CLYC (Cs2LiYCl6) by r2SCAN -> unit-cell volume 1155 Å³, number of atoms in the cell 40
intermetallic Mg8PtIn2 (#71) by r2SCAN -> unit-cell volume (Z = 2) 466.8 Å³